Calculated properties

WMn2P12 [C2/c] | r²SCAN | elastic constant (C11) 299 GPa | elastic constant (C12) 71.0 GPa | elastic constant (C13) 82.6 GPa | elastic constant (C22) 367 GPa | elastic constant (C23) 47.8 GPa | elastic constant (C33) 326 GPa
CsCd2InBr8 [P-1] | r²SCAN+rVV10 | energy above hull 51 meV/atom | cohesive energy 2.68 eV/atom | density 4.58 g/cm³